{"compound": "monoclinic LuSbSe3", "space_group": "#15", "method": "r2SCAN+rVV10", "volume of the conventional unit cell [Å³]": 1163, "number of atoms in the cell": 40}